Computed values

LiAl(SeO4)2 (#12) by r2SCAN shifted to the HSE06 gap -> refractive index at 589 nm (at 14° from a) 1.74, refractive index at 589 nm (along b) 1.74, refractive index at 589 nm (at 16° from c) 1.77
C9H14F6N3P (#2) by r2SCAN+rVV10 shifted to the HSE06 gap -> refractive index at 589 nm (at 14° from a) 1.54, refractive index at 589 nm (at 25° from b) 1.60, refractive index at 589 nm (at 44° from c) 1.61
BaPb2MnCl8 (#10) by r2SCAN+U+rVV10 shifted to the HSE06 gap -> refractive index at 589 nm (at 26° from c) 1.91, refractive index at 589 nm (at 26° from a) 1.96, refractive index at 589 nm (along b) 1.97
LaCr2AmO6 (#26) by r2SCAN+U shifted to the HSE06 gap -> refractive index at 589 nm (along a) 2.20, refractive index at 589 nm (along b) 2.24, refractive index at 589 nm (along c) 2.24
Hf2N2Se (P63/mmc) by r2SCAN shifted to the HSE06 gap -> refractive index at 589 nm (across c) 2.94, refractive index at 589 nm (along c) 3.06
La2NiAlO6 (#12) by r2SCAN+U shifted to the HSE06 gap -> refractive index at 589 nm (at 57° from c) 2.38, refractive index at 589 nm (along b) 2.57, refractive index at 589 nm (at 23° from a) 2.72
Sc6PuO12 (#148) by r2SCAN shifted to the HSE06 gap -> refractive index at 589 nm (across c) 2.18, refractive index at 589 nm (along c) 2.11
Ag2Ti2P2S11 (#62) by r2SCAN+rVV10 shifted to the HSE06 gap -> refractive index at 589 nm (along a) 2.93, refractive index at 589 nm (along b) 3.18, refractive index at 589 nm (along c) 2.91
K3Mg2USe6 (C2/m) by r2SCAN+rVV10 shifted to the HSE06 gap -> refractive index at 589 nm (perpendicular to the ab plane) 2.38, refractive index at 589 nm (at 45° from a) 2.63, refractive index at 589 nm (at 45° from b) 2.63
C2H5NaO6P2Zn (#14) by r2SCAN+rVV10 shifted to the HSE06 gap -> refractive index at 589 nm (along b) 1.60, refractive index at 589 nm (at 8° from c) 1.60, refractive index at 589 nm (nearly perpendicular to the bc plane) 1.62
Cs3AlGe2O7 (#15) by r2SCAN shifted to the HSE06 gap -> refractive index at 589 nm (along c) 1.66, refractive index at 589 nm (along b) 1.67, refractive index at 589 nm (perpendicular to the bc plane) 1.68
Bi3O2F5 (#62) by r2SCAN shifted to the HSE06 gap + spin-orbit coupling -> refractive index at 589 nm (along a) 2.13, refractive index at 589 nm (along b) 2.10, refractive index at 589 nm (along c) 2.08
BaMn(SeO4)2 (#148) by r2SCAN+U shifted to the HSE06 gap -> refractive index at 589 nm (across c) 1.83, refractive index at 589 nm (along c) 1.78
Rb2NaFeO4 (#5) by r2SCAN+U shifted to the HSE06 gap -> refractive index at 589 nm (along b) 1.86, refractive index at 589 nm (at 5° from a) 1.89, refractive index at 589 nm (nearly perpendicular to the ab plane) 2.05
C14H17N3O4S (#2) by r2SCAN+rVV10 shifted to the HSE06 gap -> refractive index at 589 nm (at 44° from b) 1.60, refractive index at 589 nm (at 44° from a) 1.96, refractive index at 589 nm (at 33° from c) 2.55
Hf2ON2 (C2/c) by r2SCAN shifted to the HSE06 gap -> refractive index at 589 nm (along c) 2.55, refractive index at 589 nm (along a) 2.67, refractive index at 589 nm (along b) 2.69